DFT results

SnSrSiO$_{5}$ (space group C2/c, no. 15), for T = 600 K | DFT (r2SCAN) | phononic part of the thermal conductivity for heat flow along the crystallographic a axis: 1.6 W/m-K | LTC along the b-axis: 1.6 W/m-K | κ$_{L}$ along c: 1.5 W/m-K
CrHfTaO6 (space group P42nm), at 600 K | r2SCAN+U | phonon thermal conductivity (κ$_{ph}$): 5.3 W/m-K | k$_{L}$ (no isotope scattering): 5.4 W/m-K | lattice thermal conductivity κ$_{L}$ for 100 nm grains: 3.8 W/m-K | lattice thermal diffusivity (D$_{lat}$): 1.6 mm²/s | heat capacity at constant volume (C$_{v}$): 3.33 MJ/(m³ K) | anharmonic phonon line width in % of frequency (heat-capacity-weighted average): 3.8
GaNaO$_{2}$ (space group R$\bar{3}$m, no. 166), for T = 600 K | DFT (r2SCAN) | phonon thermal conductivity (κ$_{ph}$): 5.7 W/m-K | k$_{L}$ (no isotope scattering): 5.8 W/m-K | lattice thermal conductivity κ$_{L}$ for 100 nm grains: 4.8 W/m-K | lattice thermal diffusivity (D$_{lat}$): 1.5 mm²/s | heat capacity at constant volume (C$_{v}$): 3.81 MJ/(m³ K) | anharmonic phonon line width in % of frequency (heat-capacity-weighted average): 5.4
francisite-type YCu$_{3}$O$_{8}$Se$_{2}$Cl, for T = 300 K | DFT (r2SCAN) | phononic part of the thermal conductivity for heat flow along the crystallographic a axis: 1.4 W/m-K | LTC along the b-axis: 1.5 W/m-K | κ$_{L}$ along c: 0.84 W/m-K
Ta$_{4}$FeNiO$_{12}$ (space group Cmmm, no. 65), for T = 300 K | r2SCAN+U | phonon thermal conductivity (κ$_{ph}$): 6.2 W/m-K | k$_{L}$ (no isotope scattering): 6.2 W/m-K | lattice thermal conductivity κ$_{L}$ for 100 nm grains: 4.4 W/m-K | lattice thermal diffusivity (D$_{lat}$): 2.2 mm²/s | heat capacity at constant volume (C$_{v}$): 2.75 MJ/(m³ K) | anharmonic phonon line width in % of frequency (heat-capacity-weighted average): 3.2
Ba$_{2}$GeO$_{4}$ (space group P2$_{1}$/c, no. 14), for T = 300 K | DFT (r2SCAN) | phononic part of the thermal conductivity for heat flow along the crystallographic a axis: 0.85 W/m-K | LTC along the b-axis: 1.3 W/m-K | κ$_{L}$ along c: 0.84 W/m-K
Mg30NiFeO32 (space group P4/mmm), at 300 K | r2SCAN+U | phononic part of the thermal conductivity for heat flow along the crystallographic a axis: 29 W/m-K | LTC along the b-axis: 29 W/m-K | κ$_{L}$ along c: 32 W/m-K
Sc$_{2}$Te$_{3}$ (space group Fddd, no. 70), for T = 300 K | r2SCAN+rVV10 | phononic part of the thermal conductivity for heat flow along the crystallographic a axis: 3.4 W/m-K | LTC along the b-axis: 3.7 W/m-K | κ$_{L}$ along c: 3.4 W/m-K
LaBiSe3 (space group P21/m), at 300 K | r2SCAN+rVV10 | phononic part of the thermal conductivity for heat flow along the crystallographic a axis: 0.89 W/m-K | LTC along the b-axis: 1.8 W/m-K | κ$_{L}$ along c: 1.2 W/m-K
RbYSe$_{2}$O$_{6}$ (space group Pnma, no. 62), for T = 300 K | DFT (r2SCAN) | phononic part of the thermal conductivity for heat flow along the crystallographic a axis: 0.71 W/m-K | LTC along the b-axis: 1.8 W/m-K | κ$_{L}$ along c: 0.94 W/m-K
HoRbO$_{2}$ (space group R$\bar{3}$m, no. 166), for T = 300 K | DFT (r2SCAN) | phonon thermal conductivity (κ$_{ph}$): 8.5 W/m-K | k$_{L}$ (no isotope scattering): 8.6 W/m-K | lattice thermal conductivity κ$_{L}$ for 100 nm grains: 6.4 W/m-K | lattice thermal diffusivity (D$_{lat}$): 4.0 mm²/s | heat capacity at constant volume (C$_{v}$): 2.15 MJ/(m³ K) | anharmonic phonon line width in % of frequency (heat-capacity-weighted average): 1.8
K$_{2}$ZrB$_{2}$O$_{6}$ (space group R$\bar{3}$m, no. 166), for T = 300 K | DFT (r2SCAN) | phononic part of the thermal conductivity for heat flow along the crystallographic a axis: 4.8 W/m-K | LTC along the b-axis: 4.8 W/m-K | κ$_{L}$ along c: 2.3 W/m-K
AlGa$_{2}$Sb$_{3}$ (space group I$\bar{4}$m2, no. 119), for T = 600 K | r2SCAN+rVV10 | phonon thermal conductivity (κ$_{ph}$): 15 W/m-K | k$_{L}$ (no isotope scattering): 15 W/m-K | lattice thermal conductivity κ$_{L}$ for 100 nm grains: 5.1 W/m-K | lattice thermal diffusivity (D$_{lat}$): 11 mm²/s | heat capacity at constant volume (C$_{v}$): 1.42 MJ/(m³ K) | anharmonic phonon line width in % of frequency (heat-capacity-weighted average): 1.3
montebrasite (LiAlPO$_{5}$H), for T = 300 K | DFT (r2SCAN) | phononic part of the thermal conductivity for heat flow along the crystallographic a axis: 9.5 W/m-K | LTC along the b-axis: 12 W/m-K | κ$_{L}$ along c: 8.6 W/m-K
TaCoTe$_{2}$ (space group P3m1, no. 156), for T = 300 K | r2SCAN+rVV10 | phononic part of the thermal conductivity for heat flow along the crystallographic a axis: 20 W/m-K | LTC along the b-axis: 20 W/m-K | κ$_{L}$ along c: 2.5 W/m-K
Fe3Ge2O8 (space group P21/c), at 300 K | r2SCAN+U | phononic part of the thermal conductivity for heat flow along the crystallographic a axis: 6.3 W/m-K | LTC along the b-axis: 7.5 W/m-K | κ$_{L}$ along c: 6.2 W/m-K